DFT results

| Compound | Symmetry | Case | Method | Result |
|---|---|---|---|---|
| Tl2AcSbS4 | Imma | - | r2SCAN+rVV10 | calculated min. direct gap 0.84 eV; calculated electronic band gap E_g with SOC included 0.63 eV |
| calcite-type chromium borate(01-18) | - | top layer O, then CrBO, from the bulk band edges | r2SCAN+U | surface EA 3.75 eV |